B19 MoRh (Pmma), +2.4% uniaxial strain along [010]
functional: r2SCAN
lowest optical phonon frequency at Γ (imaginary shown as negative): 33.73 cm⁻¹

C4Cl3CoO4Ge (R3), at 1 GPa
functional: HSE06+D3(BJ)
lowest optical phonon frequency at Γ (imaginary shown as negative): 65.00 cm⁻¹

HgGa₂S₂Se₂ (C2)
functional: PET-OMat-S (machine-learned potential)
lowest optical phonon frequency at Γ (imaginary shown as negative): 46.50 cm⁻¹

ordered Cd₀.₇₅Zn₀.₂₅Se₀.₂₅Te₀.₇₅ (R3m), -1.5% biaxial strain in the (10-10) plane
functional: HSE06
lowest optical phonon frequency at Γ (imaginary shown as negative): 24.68 cm⁻¹

ordered In₀.₂₅Al₀.₇₅Sb₀.₂₅As₀.₇₅ (P3m1), +3% biaxial strain in the (10-10) plane
functional: r2SCAN
lowest optical phonon frequency at Γ (imaginary shown as negative): 42.81 cm⁻¹

Hf₄AlN₂Te (P6̄m2)
functional: MACE-MPA-0 (machine-learned potential)
lowest optical phonon frequency at Γ (imaginary shown as negative): 52.38 cm⁻¹

B19 TiPd (Pmma), +1.2% biaxial strain in the (100) plane
functional: HSE12
lowest optical phonon frequency at Γ (imaginary shown as negative): 78.46 cm⁻¹

InGaBP₃ (P3m1), -3% uniaxial strain along [0001]
functional: PBEsol
lowest optical phonon frequency at Γ (imaginary shown as negative): 50.57 cm⁻¹
mean phonon thermal conductivity κph at a temperature of 300 K: 6.109 W m⁻¹ K⁻¹
lattice thermal conductivity perpendicular to the c axis at 300 K: 6.418 W m⁻¹ K⁻¹
c-axis κ_lat at 300 K: 5.489 W m⁻¹ K⁻¹
average lattice thermal conductivity of the isotopically pure crystal at 300 K: 6.149 W m⁻¹ K⁻¹

Ba₂Pd (I4/mmm)
functional: HSE06
lowest optical phonon frequency at Γ (imaginary shown as negative): 22.67 cm⁻¹

Au₄Ni (I4/mmm)
functional: PET-OMat-S (machine-learned potential)
lowest optical phonon frequency at Γ (imaginary shown as negative): 52.69 cm⁻¹

MgCd3S3Se (P3m1), at 4 GPa
functional: PBEsol
lowest optical phonon frequency at Γ (imaginary shown as negative): 25.62 cm⁻¹

HfPd₂Cu (I4/mmm)
functional: PET-OMat-S (machine-learned potential)
lowest optical phonon frequency at Γ (imaginary shown as negative): 126.2 cm⁻¹